Calculated properties

[SevenNet-0+D3(BJ) (machine-learned potential)] yttrium niobate (YNbO₄) (P2/c): elastic Debye temperature θ_D = 475.2 K
[PET-OMAD-S (machine-learned potential)] Pb₃SSe₂TeZn (Amm2): elastic Debye temperature θ_D = 145.5 K
[PBEsol] Ba₂CaSe₃ (P3̄m1): elastic Debye temperature θ_D = 237.1 K
[PET-OMat-S (machine-learned potential)] Cu2CrScO4 (C2/m): elastic Debye temperature θ_D = 424.5 K
[r2SCAN] Co₂PbSc (Fm3̄m): elastic Debye temperature θ_D = 344.2 K
[r2SCAN] AgS₄ScSn (Imma): elastic Debye temperature θ_D = 284.8 K
[PBEsol] CaLa₂O₆Zr (P2₁/c): elastic Debye temperature θ_D = 449.7 K
[PBEsol] Co₂NiTa₂V (C2/m): elastic Debye temperature θ_D = 447.1 K
[HSE06] Cl₆MgSn (R3̄): elastic Debye temperature θ_D = 279.8 K
[LDA] CsI₂In (R3̄m): elastic Debye temperature θ_D = 110.3 K
[HSE06] InRh₂Zn (P4/mmm): elastic Debye temperature θ_D = 378.4 K
[PBEsol] ordered CaZr₀.₅Ti₀.₅O₃ (C2/m): elastic Debye temperature θ_D = 665.3 K
[PBEsol] Ge₂NiPtZr₂ (R3m): elastic Debye temperature θ_D = 359.7 K
[PBEsol] FrLi₃S₂ (P3̄m1): elastic Debye temperature θ_D = 130.0 K
[r2SCAN] LaYMg5Cd (P4/mmm): elastic Debye temperature θ_D = 305.6 K
[PBEsol] zinc germanium nitride (ZnGeN₂) (I4̄2d): elastic Debye temperature θ_D = 592.6 K